Computed values

| Crystal | Symmetry | Method | Result |
|---|---|---|---|
| Ti2C | P-3m1 | vdW-DF3-opt2 | unit cell volume (3 atoms) 39.19 Å³; volume per atom 13.06 Å³ |
| tetragonal Ba5O18Ta6 | P4/mmm, tetragonal | r²SCAN | unit cell volume (29 atoms) 401.6 Å³ |
| monoclinic BiOF (bismuth oxyfluoride) | C2/m, monoclinic | HSE06 | unit cell volume (24 atoms) 416.9 Å³ |
| monoclinic CoIr2PtSi4 | Pm, monoclinic | PBEsol | unit cell volume 109.5 Å³; number of atoms in the cell 8 |
| Na2LiAu3 | P63/mmc | r²SCAN | unit-cell volume 230.4 Å³; number of formula units Z 2 |
| orthorhombic Ba3BrPbSbSe2 | Immm, orthorhombic | PBEsol | cell volume V 572.2 Å³; number of formula units Z 2; volume per atom 35.76 Å³ |
| rhombohedral AlKSe2 | R-3m, rhombohedral | r²SCAN | cell volume (hexagonal axes) 285.8 Å³; number of atoms in the cell 12 |
| monoclinic Co2Pt6RhSc3 | C2/m, monoclinic | r²SCAN | volume of the unit cell 364.8 Å³; number of atoms in the cell 24 |
| Ho2IrGe | P21/m | r²SCAN | conventional cell volume (Z = 2) 175.0 Å³ |
| monoclinic CO8Si3 | C2, monoclinic | r²SCAN | unit cell volume (24 atoms) 276.6 Å³ |
| tetragonal Mn4Sn2Y | P4_2/mnm, tetragonal | r²SCAN | cell volume (14 atoms) 279.9 Å³ |
| trigonal MoTaV | P3m1, trigonal | PW91 | cell volume V (3 atoms) 47.42 Å³; volume per atom 15.81 Å³ |
| Ni2Al | Cmc21 | r2SCAN+rVV10 | cell volume (12 atoms) 138.4 Å³; volume per atom 11.54 Å³ |
| orthorhombic calcium stannate | - | r²SCAN | conventional cell volume (Z = 4) 247.4 Å³; volume per atom 12.37 Å³ |
| TiAs2O5 | C2 | HSE06 | unit cell volume 345.6 Å³; number of atoms in the cell 16 |
| HfNbCN | P3m1 | PET-MAD-S 1.6 (machine-learned potential) | cell volume V (Z = 1) 45.74 Å³ |